Computed values

- dolomite-type MgB₂SnO₆: PET-OMAD-S (machine-learned potential) volume of the unit cell (hexagonal axes, Z = 3) 288.7 Å³
- InF3 (R-3c): r²SCAN unit-cell volume (hexagonal axes) 350.5 Å³, number of formula units Z 6
- M-Nb₂O₅: r²SCAN unit cell volume (Z = 16) 1591 Å³
- YNiGa₂ (Cmcm): r²SCAN unit cell volume (16 atoms) 274.1 Å³, volume per atom 17.13 Å³
- ZrTiAg (P4/nmm): r2SCAN+D3(BJ)-ATM cell volume (Z = 2) 113.4 Å³, volume per atom 18.90 Å³
- In4AlAs2P3 (Imm2): GGA-PBEsol unit-cell volume 507.0 Å³, number of formula units Z 2
- simple cubic Bi (Pm-3m): PET-OMat-S (machine-learned potential) volume of the unit cell (1 atom) 35.26 Å³
- In3AlN4 (Pm): PET-OMAD-S (machine-learned potential) conventional cell volume 113.0 Å³, number of atoms in the cell 8, volume per atom 14.12 Å³
- ScIn₃ (Fm3̄m): SevenNet-0 (machine-learned potential) unit-cell volume (Z = 4) 387.6 Å³, volume per atom 24.23 Å³
- Li₄Y₃BiF₁₆ (P4̄): r²SCAN unit cell volume 291.8 Å³, number of formula units Z 1
- Ta₃Co₈Sn (R3m): PET-OMat-S (machine-learned potential) cell volume V (hexagonal axes, Z = 3) 461.6 Å³
- La₁₁Cr₄ThN₂₀ (P4): GGA-PBEsol unit cell volume (Z = 1) 514.4 Å³
- InAl₂As₃ (Cc): r2SCAN+rVV10 cell volume V (Z = 4) 583.9 Å³
- Mg3ZrAu2 (Pmc21): r²SCAN cell volume 230.9 Å³, number of formula units Z 2
- layered Cs₃Sb₂I₉: r²SCAN cell volume (Z = 1) 664.7 Å³
- Ag₃Au₂ (C2/m): r2SCAN+rVV10 volume of the unit cell (10 atoms) 170.3 Å³
- Rb₃SbSe₄ (I4̄3m): BEEF-vdW cell volume V 619.8 Å³, number of formula units Z 2, volume per atom 38.74 Å³
- RbPd₄S₂ (P4₂/mnm): r²SCAN cell volume 257.5 Å³, number of formula units Z 2
- Hf₃PtSe₈ (C2/m): rVV10 volume of the unit cell (24 atoms) 603.4 Å³, volume per atom 25.14 Å³
- Hf2WGa3 (R-3m): mBEEF volume of the conventional unit cell (hexagonal axes) 298.5 Å³, number of formula units Z 3
- Au6BBi2 (Fm-3m): HSE unit cell volume (Z = 4) 683.3 Å³
- In₅N₂As₂Sb (R3m): r²SCAN unit cell volume (hexagonal axes) 721.8 Å³, number of atoms in the cell 30, volume per atom 24.06 Å³
- La₃Au₃BiSb₃ (R3c): HSE volume of the unit cell (hexagonal axes, Z = 6) 1600 Å³
- TiTeI (P21/m): r2SCAN+rVV10 unit cell volume (6 atoms) 180.1 Å³, volume per atom 30.02 Å³